First-principles data

DFT (r2SCAN) predicts that Mg<sub>70</sub>Cu<sub>21</sub>Au<sub>9</sub> amorphous alloy (remark: a learned potential made the glass; not converged) has a thermopower at room temperature of -0.3 μV K⁻¹. DFT (r2SCAN) predicts that W<sub>79</sub>B<sub>21</sub> amorphous alloy (remark: a learned potential made the glass; not converged) has a thermopower at room temperature of -2.4 μV K⁻¹.